DFT results

PbGaAlSe4 in P4/nbm
functional: r2SCAN+rVV10
unit cell volume (14 atoms): 364.5 Å³